According to r2SCAN, MgIn₅Sn₂ (space group Pbam) has a mean Bader charge on magnesium atoms of 1.42 e, a mean Bader charge on indium atoms of -0.08 e and a mean Bader charge on tin atoms of -0.50 e.
At the r2SCAN level, Y₃Ag₂Sn₄ (space group C2/m) shows a mean Bader charge on yttrium atoms of 1.60 e, a mean Bader charge on silver atoms of -0.58 e and a mean Bader charge on tin atoms of -0.91 e.
According to r2SCAN+rVV10, CaLa2ZnN (space group P4/mmm) has a mean Bader charge on calcium atoms of 1.27 e, a mean Bader charge on lanthanum atoms of 1.23 e, a mean Bader charge on zinc atoms of -1.85 e and a mean Bader charge on nitrogen atoms of -1.89 e.
At the r2SCAN+rVV10 level, BaZn₃Sb₃ (space group R-3) shows a mean Bader charge on barium atoms of 1.31 e, a mean Bader charge on zinc atoms of 0.31 e and a mean Bader charge on antimony atoms of -0.74 e.
At the r2SCAN level, 3R-CuRhO₂ shows a mean Bader charge on copper atoms of 0.61 e, a mean Bader charge on rhodium atoms of 1.36 e and a mean Bader charge on oxygen atoms of -0.99 e.
According to r2SCAN, SrRhAl₃ (space group P4/nmm) has a mean Bader charge on strontium atoms of 1.24 e, a mean Bader charge on rhodium atoms of -2.46 e and a mean Bader charge on aluminum atoms of 0.41 e.
According to r2SCAN, Nb₂Cr₄Ge₃C₃ (space group C2/c) has a mean Bader charge on niobium atoms of 1.49 e, a mean Bader charge on chromium atoms of 1.03 e, a mean Bader charge on germanium atoms of -0.70 e and a mean Bader charge on carbon atoms of -1.66 e.
According to r2SCAN+rVV10, TlNpS2F (space group P21/m) has a mean Bader charge on thallium atoms of 0.72 e, a mean Bader charge on neptunium atoms of 2.18 e, a mean Bader charge on sulfur atoms of -1.08 e and a mean Bader charge on fluorine atoms of -0.74 e.
According to r2SCAN+rVV10, Hg₃OsF₆ (space group C2/m) has a mean Bader charge on mercury atoms of 0.32 e, a mean Bader charge on osmium atoms of 2.74 e and a mean Bader charge on fluorine atoms of -0.62 e.
According to r2SCAN, Na₂ScSbS₄ (space group Imma) has a mean Bader charge on sodium atoms of 0.86 e, a mean Bader charge on scandium atoms of 1.88 e, a mean Bader charge on antimony atoms of 1.33 e and a mean Bader charge on sulfur atoms of -1.23 e.
According to r2SCAN, Y₄ZnIn (space group P4/mmm) has a mean Bader charge on zinc atoms of -1.68 e and a mean Bader charge on indium atoms of -1.67 e.
According to r2SCAN, AlB2-type CaGa2 (space group P6/mmm) has a mean Bader charge on calcium atoms of 1.41 e and a mean Bader charge on gallium atoms of -0.70 e.
At the r2SCAN+U level, BaTi8O16 (space group C2/c) shows a mean Bader charge on barium atoms of 1.73 e, a mean Bader charge on titanium atoms of 2.31 e and a mean Bader charge on oxygen atoms of -1.26 e.
According to r2SCAN, MnP-type PdSi (space group Pnma) has a mean Bader charge on palladium atoms of -0.62 e and a mean Bader charge on silicon atoms of 0.62 e.
At the r2SCAN+rVV10 level, Y₆Ge₃TeS₂ (space group C2/m) shows a mean Bader charge on yttrium atoms of 1.75 e, a mean Bader charge on germanium atoms of -2.03 e, a mean Bader charge on tellurium atoms of -1.39 e and a mean Bader charge on sulfur atoms of -1.53 e.
According to r2SCAN, VPdSi (space group Pnma) has a mean Bader charge on vanadium atoms of 1.09 e, a mean Bader charge on palladium atoms of -1.05 e and a mean Bader charge on silicon atoms of -0.04 e.
At the r2SCAN level, La₄Ni₂Cu (space group Cc) shows a mean Bader charge on lanthanum atoms of 1.02 e, a mean Bader charge on nickel atoms of -1.46 e and a mean Bader charge on copper atoms of -1.15 e.
At the r2SCAN level, CaScPt (space group Pnma) shows a mean Bader charge on calcium atoms of 1.34 e, a mean Bader charge on scandium atoms of 1.44 e and a mean Bader charge on platinum atoms of -2.78 e.
According to r2SCAN, CoRh₂Te₄ (space group C2/m) has a mean Bader charge on cobalt atoms of 0.44 e, a mean Bader charge on rhodium atoms of -0.19 e and a mean Bader charge on tellurium atoms of -0.01 e.
At the r2SCAN level, Y5BiP4 (space group R-3m) shows a mean Bader charge on yttrium atoms of 1.82 e, a mean Bader charge on bismuth atoms of -1.47 e and a mean Bader charge on phosphorus atoms of -1.90 e.
At the r2SCAN+rVV10 level, Au₃HfTe₄ (space group P-43m) shows a mean Bader charge on gold atoms of -0.46 e, a mean Bader charge on hafnium atoms of 1.80 e and a mean Bader charge on tellurium atoms of -0.11 e.
At the r2SCAN+rVV10 level, wurtz-stannite AgCd2GaSe4 (space group Pmn21) shows a mean Bader charge on silver atoms of 0.33 e, a mean Bader charge on cadmium atoms of 0.82 e, a mean Bader charge on gallium atoms of 1.11 e and a mean Bader charge on selenium atoms of -0.77 e.
According to r2SCAN, Au₂Sn (space group Pnma) has a mean Bader charge on gold atoms of -0.42 e and a mean Bader charge on tin atoms of 0.84 e.
At the r2SCAN level, Y3Sc3CuTe2 (space group P-62m) shows a mean Bader charge on yttrium atoms of 1.26 e, a mean Bader charge on scandium atoms of 0.87 e, a mean Bader charge on copper atoms of -2.67 e and a mean Bader charge on tellurium atoms of -1.85 e.